HfCdO3 (#12); PBEsol; conventional cell volume (20 atoms): 278.5 Å³; volume per atom: 13.93 Å³
ZnSrBaTeO6 (#216); MACE-MPA-0 (machine-learned potential); volume of the unit cell: 548.6 Å³; number of atoms in the cell: 40
Zn3Ru2La (#191); PBEsol; volume of the unit cell (6 atoms): 99.97 Å³; volume per atom: 16.66 Å³
HfGeO4 (#141); r2SCAN; cell volume V (Z = 4): 278.4 Å³
Ga12AuPtSr2 (#139); PET-OMat-S (machine-learned potential); unit cell volume: 662.2 Å³; number of atoms in the cell: 32; volume per atom: 20.69 Å³
Au8Zn2Mg (C2/m); SOGGA11; unit cell volume (Z = 2): 372.6 Å³; volume per atom: 16.94 Å³
GaInPSb (#160); mBEEF; unit-cell volume (hexagonal axes, 12 atoms): 328.2 Å³; volume per atom: 27.35 Å³
GaHf2Si3 (#166); WC; unit-cell volume (hexagonal axes): 281.6 Å³; number of atoms in the cell: 18
Sn2VS2Te2Se2 (#12); rev-vdW-DF2; volume of the unit cell: 454.5 Å³; number of formula units Z: 2
ZnPt3La2 (#194); r2SCAN; unit cell volume: 238.3 Å³; number of formula units Z: 2
Zn3MgSe4 (#8); PBE+D3; volume of the conventional unit cell (16 atoms): 385.5 Å³; volume per atom: 24.10 Å³
KTaO3 (Pm-3m); HSE06; unit cell volume: 63.42 Å³; number of atoms in the cell: 5
WB2 (#166); PBEsol; unit-cell volume (hexagonal axes): 163.3 Å³; number of formula units Z: 6
GaP; LDA; unit cell volume (Z = 4): 157.7 Å³
Sr2GaPbN (P21/m); r2SCAN; unit-cell volume: 261.9 Å³; number of atoms in the cell: 10
In3BP3Sb (#38); r2SCAN; volume of the conventional unit cell: 380.2 Å³; number of formula units Z: 2